Computed values

* CaMg4Cu2 (#136): r²SCAN 400–700 nm absorption cross section per volume of a sphere in water in the small-particle limit 17 μm²/μm³, 700–1350 nm absorption cross section per volume of a sphere in water in the small-particle limit 2.6 μm²/μm³
* Ba3Au4P2 (#12): r2SCAN+rVV10 400–700 nm absorption cross section per volume of a sphere in water in the small-particle limit 17 μm²/μm³, 700–1350 nm absorption cross section per volume of a sphere in water in the small-particle limit 6.5 μm²/μm³
* BaPdZrS3 (#11): r²SCAN 400–700 nm absorption cross section per volume of a sphere in water in the small-particle limit 6.8 μm²/μm³, 700–1350 nm absorption cross section per volume of a sphere in water in the small-particle limit 1.2 μm²/μm³
* Mg2Ag9Ga (P4/mmm): r²SCAN 400–700 nm absorption cross section per volume of a sphere in water in the small-particle limit 27 μm²/μm³, 700–1350 nm absorption cross section per volume of a sphere in water in the small-particle limit 0.93 μm²/μm³